DFT results

compound; space group; method; result
A15 Ta3Ge; Pm-3n; rSCAN; "volume of the conventional unit cell (8 atoms) 136.6 Å³; volume per atom 17.08 Å³"
Si3As4; P63/m; r2SCAN+SOC; "volume of the conventional unit cell 346.9 Å³; number of atoms in the cell 14"
Sr2Ge3O8; C2/m, monoclinic; HSE; volume of the conventional unit cell (Z = 2) 327.3 Å³
V2RuO5; R-3m, rhombohedral; r2SCAN+U; volume of the conventional unit cell (hexagonal axes, 24 atoms) 278.6 Å³
Ag3Cu3O2; P1, triclinic; MACE-MPA-0 (machine-learned potential); "volume of the conventional unit cell 107.3 Å³; number of formula units Z 1"
Pb3Au2; P6_3/mmc, hexagonal; AM05; "volume of the conventional unit cell 263.6 Å³; number of formula units Z 2; volume per atom 26.36 Å³"
MoW4Nb; C2/m, monoclinic; GGA-PBEsol; volume of the conventional unit cell (Z = 2) 190.5 Å³
WP; P-6m2, hexagonal; GGA-PBE; "volume of the conventional unit cell 29.29 Å³; number of formula units Z 1; volume per atom 14.65 Å³"